According to PBEsol+DMFT, AuCuCl6 in R-3 has a theoretical bandgap of 1.28 eV.